crystal; symmetry; method; result
antifluorite dimagnesium germanide; No. 225; MACE-MPA-0 (machine-learned potential); volume of the conventional unit cell (12 atoms) 260.5 Å³
BaCaAg4Ge2S8; No. 16; PET-OMAD-S (machine-learned potential); "cell volume V 348.3 Å³; number of formula units Z 1"